Calculated properties

| Crystal | Symmetry | Case | Method | Remark | Result | experiment |
|---|---|---|---|---|---|---|
| Au2Pd2Ca3 | C2/m | - | r²SCAN | - | real part of the dielectric constant at a wavelength of 633 nm -7.5; absorptive part ε2 of the complex permittivity for 633 nm light 8.8 | - |
| α-SnS | Pnma | arsenic substituting for tin, 1-in-16 replacement | r2SCAN+rVV10 | doubtful: it includes the strain energy of another functional's geometry | substitution energy E_sub 1.83 eV | - |
| NbGd3O7 | Cmcm | recoil-free γ-ray resonance absorption by gadolinium-155 | r²SCAN | - | mean IS (vs. SmPd3 source) 0.56 mm/s | - |
| Pt4Zr3Sb4 | I-42m | at a temperature of 300 K | r²SCAN | - | phonon thermal conductivity 8.0 W/(m·K); isotopically pure κph 8.0 W/(m·K); lattice thermal conductivity at a crystallite size of 100 nm 4.0 W/(m·K); phononic thermal diffusivity 4.7 mm²/s; CV per unit volume 1.71 MJ/(m³ K); heat-capacity-weighted anharmonic phonon linewidth as a percentage of frequency 0.51 | - |
| Rb2SBr6 | Fm-3m | - | r2SCAN+rVV10 | - | energy separation ΔE to the next valence band 0.00 eV | - |
| cubic perovskite EuLiH3 | - | sodium substituting for lithium, 1-in-7 replacement | GGA-PBEsol | - | a-axis lattice constant 3.698 angstrom; average of the 6 shortest interatomic distances from the doping site 1.983 angstrom; volumetric strain based on volume per atom 3.720 % | - |
| In4GaSb5 | R-3m | - | PET-MAD-S 1.6 (machine-learned potential) | - | second-order elastic constant C44 39.14 GPa; Poisson's ratio (Voigt–Reuss–Hill average) 0.293; vL (polycrystal) 3.492 km s⁻¹; isotropic aggregate VS 1.890 km s⁻¹; θD from the mean sound velocity 208.9 K | - |
| Al3Au2IrHf3 | P-62m | - | r²SCAN | - | formation energy from the elements -0.81 eV atom⁻¹ | - |
| In3Mg2La2 | Cmcm | - | r²SCAN | - | width of the energy range where the principal components of Re ε differ in sign 0.00 eV; avg. Im ε_inter for λ from 800 to 2500 nm 27 | - |
| schuetteite (Hg3O6S) | P31 | - | r²SCAN | - | energy above the convex hull 0.0 meV per atom; E_coh 3.03 eV atom⁻¹; density ρ 8.22 g/cc; E_form (SOC) -0.882 eV atom⁻¹ | Hg3O6S (schuetteite, P3121): formation enthalpy -932.4 kJ/mol (298.15 K); Hg3O6S (schuetteite, P3121): density 8.36 g/cm³ (calculated from cell, X-ray cell) |
| PbCaNa2Cl6 | R3 | - | r2SCAN+rVV10 | - | formation energy from the elements -2.11 eV atom⁻¹ | - |
| WBr2Cl2 | C2/m | - | r2SCAN+U+rVV10 shifted to the HSE06 gap | - | calculated onset energy in excess of the band gap Eg 0.29 eV; photon energy hν at the 10 per micron onset of direct absorption 2.44 eV; direct optical absorption coefficient α at λ = 589 nm 0.023 per μm; ideal PCE at 0.5 μm absorber thickness (direct transitions only) 15.0 % | - |
| Zn4(P2S6)3 | C2/m | S vacancy, site 4i at 0.4 0 0.12 | r2SCAN+rVV10 with HSE06 band edges | further charges may be stable; From another starting structure this defect rearranged the whole cell, so a lower form exists, its energies are upper limits, and its levels may be wrong | transition level ε(−/0) measured from the VBM 2.19 eV; transition level ε(−/0) measured down from the CBM 0.58 eV; transition level ε(2−/−) measured from the VBM 2.23 eV; transition level ε(2−/−) measured down from the CBM 0.54 eV | - |
| KInO2 | P63/mmc | +2% biaxial strain in the (11-20) plane | HSE06 | - | lowest Γ-point phonon frequency excluding acoustic modes (imaginary reported as negative) 46.44 1/cm | - |
| Ni4Co2Sr3P6 | Immm | - | r²SCAN | - | mean Bader basin volume V_Bader of Sr 18.0 Å^3; mean Bader basin volume V_Bader of Co 11.9 Å^3; mean Bader basin volume V_Bader of Ni 12.1 Å^3; mean Bader basin volume V_Bader of P 20.8 Å^3 | - |
| TaTi2Ge | P4/mmm | - | r²SCAN | - | Vzz(Ti) -0.58 ×10²¹ V/m²; EFG asymmetry parameter η at the Ti site 0.00; magnitude of the Ti quadrupole coupling constant 3.47 MHz; highest Ti NQR frequency 0.744 MHz; Vzz(Ta) 22.8 ×10²¹ V/m²; EFG asymmetry parameter η at the Ta site 0.00 | - |
| Fe4PbPoO9 | Pmc21 | - | r²SCAN | - | maximum atomic magnetic moment μ_max 3.76 μB; Js 0.00 T; ferromagnetic stabilization energy relative to the lowest competing magnetic order -271 meV per magnetic atom | - |
| CsTlSeO4 | I-4 | - | r2SCAN+rVV10 | - | n-type DOS effective mass 5.4 m₀; effective density of states in the conduction band at room temperature 3.2e+20 cm^-3; E_CB2 − E_CB1 0.56 eV; hole eff. mass 7.0 m₀; density of states effective mass of holes 14 m₀; NV (300 K) 1.3e+21 cm^-3 | - |
| amorphous silicon titanium oxide (Si0.75Ti0.25O2) | - | - | r²SCAN | a learned potential made the glass | static dielectric constant ε0 5.39 | - |
| Ho(SeO3)Cl | Pnma | - | r²SCAN | - | rms displacement u_rms of Cl along [100] at T = 298 K 0.127 angstrom; rms vibrational amplitude of Cl in the b direction at 298 K 0.183 angstrom; u_rms of Cl along c at 298 K 0.118 angstrom; rms displacement u_rms of O along [100] at T = 298 K 0.135 angstrom; rms vibrational amplitude of O in the b direction at 298 K 0.110 angstrom; u_rms of O along c at 298 K 0.124 angstrom | - |
| CuKSe | P63/mmc | - | r2SCAN+rVV10 | - | density ρ 4.27 g/cc; signed distance to the hull of all other phases (positive above) 11 meV per atom; E_coh 3.39 eV atom⁻¹ | - |
| InCu2La3 | P4/mmm | - | r²SCAN | - | average net Bader charge per La atom 1.18 e; average net Bader charge per Cu atom -1.21 e; average net Bader charge per In atom -1.11 e | - |
| ReHg2O5(001) | P-1 | - | r²SCAN | - | E_surf 0.19 J/m² | - |
| trigonal SrMg2N2(0001)/hexagonal CaTa4O11(11-20) heterojunction | - | - | r2SCAN+rVV10 with HSE06 band edges | - | valence band offset of the film with respect to the substrate 2.05 eV; conduction band offset of the film with respect to the substrate 0.05 eV | - |
| LiPH2Se2 | C2/m | - | r2SCAN+rVV10 shifted to the HSE06 gap | - | static refractive index n(0) 2.14; optical dielectric constant 4.56; real refractive index (589 nm) 2.23; zero-frequency electronic birefringence Δn(0) 0.380; birefringence at 589 nm 0.435; photon energy hν at the 1 per micron onset of direct absorption 3.19 eV | - |
| Rb5AlMo4O16 | P1 | - | r²SCAN | - | energy above the convex hull 48 meV per atom; E_coh 5.20 eV atom⁻¹; density ρ 3.62 g/cc | - |
| IrBa2O4 | I4/mmm | - | r²SCAN | - | Vzz(Ba) -0.43 ×10²¹ V/m²; EFG asymmetry parameter η at the Ba site 0.00; magnitude of the Ba quadrupole coupling constant 2.45 MHz; highest Ba NQR frequency 1.22 MHz | - |
| NbVMo6 | Amm2 | - | r²SCAN | - | plasma frequency ωp 6.94 eV; vF,rms 7.80 ×10⁵ m/s; ρ0 × λ 8.43 ×10⁻¹⁶ Ω m²; ħω_p,min 6.73 eV; largest principal value of ωp 7.19 eV; ρ0λ along the best axis 8.09 ×10⁻¹⁶ Ω m² | - |
| SnBiSbO6 | P-31c | aluminum substituting for tin | HSE06 | further charges may be stable | transition level ε(−/0) measured from the VBM 0.02 eV; transition level ε(−/0) measured down from the CBM 3.43 eV | - |
| Hf3Si | Cmcm | - | a learned potential, on a structure that the potential relaxed and DFT didn't | - | volume after relaxation with a machine-learning interatomic potential instead of DFT 19.97 Å³ per atom; energy of formation ΔEf from a machine-learned interatomic potential at the geometry optimized with that potential rather than DFT -0.501 eV atom⁻¹; machine-learned force field energy above the hull of competing phases (MLFF-optimised geometry, not optimised by DFT) 79 meV per atom | - |
| cubic Au(110) deposited on hexagonal AlN(11-20), fit 2 | - | - | r2SCAN+rVV10 | - | d_min (film–substrate) 2.20 angstrom; interface dipole Δ 0.750 eV | - |
| La3VO6 | Cmc21 | - | r2SCAN+U | - | first-neighbor distance r(V–O) 1.90 angstrom; first-neighbor distance r(La–O) 2.34 angstrom | - |